First-principles data

Crystal; Symmetry; System; Functional; Result
AuLa3N; Cmcm; -; r²SCAN+rVV10; "energy above the ground-state hull 58 meV per atom; crystal binding energy relative to isolated atoms 5.25 eV atom⁻¹; density of states at the Fermi level 0.75 per eV per atom; bare electronic specific heat coefficient γ 8.85 mJ/(mol K²); crystallographic density Dx 8.17 g/cm3; formation energy with SOC -0.997 eV atom⁻¹"
Bi3Ga5O12; Ia-3d; -; r2SCAN; "S_vib at 50 K 44 J/(mol K); S_vib at 100 K 130 J/(mol K); S_vib at 200 K 302 J/(mol K); S_vib at 298 K 448 J/(mol K); S_vib at 600 K 754 J/(mol K); S_vib at 1000 K 998 J/(mol K)"
Al2S2Se; Imm2; -; PBEsol; "lowest zone-centre optic mode frequency (negative when imaginary) 51.20 cm⁻¹; linear CTE α_avg (300 K) 7.995 ppm/°C; Gruneisen gamma at 300 K 0.485; molar heat capacity at constant pressure and 300 K 108.00 J/(mol K); S(298.15 K) 134.85 J/(mol K)"
HfNb; Fd-3m; -; PBEsol+DMFT; Sommerfeld coefficient 8.620 mJ/(mol K²)
SY7; Cmcm; -; r2SCAN; "energy above the ground-state hull 99 meV per atom; crystal binding energy relative to isolated atoms 4.44 eV atom⁻¹; density of states at the Fermi level 0.64 per eV per atom; bare electronic specific heat coefficient γ 12.08 mJ/(mol K²); crystallographic density Dx 4.55 g/cm3"
AgPdSr4; C2/c; -; r2SCAN; "energy above the ground-state hull 36 meV per atom; crystal binding energy relative to isolated atoms 2.66 eV atom⁻¹; density of states at the Fermi level 0.58 per eV per atom; bare electronic specific heat coefficient γ 8.22 mJ/(mol K²); crystallographic density Dx 4.22 g/cm3"
AsHfTi; I4/mmm; 1 + 1 superlattice; PBEsol+DMFT; Sommerfeld coefficient 8.196 mJ/(mol K²)
Ca2Mg5Pt3; Cmc21; -; r2SCAN; "energy above the ground-state hull 41 meV per atom; crystal binding energy relative to isolated atoms 3.71 eV atom⁻¹; density of states at the Fermi level 0.42 per eV per atom; bare electronic specific heat coefficient γ 9.9 mJ/(mol K²); crystallographic density Dx 6.23 g/cm3; formation energy with SOC -0.703 eV atom⁻¹"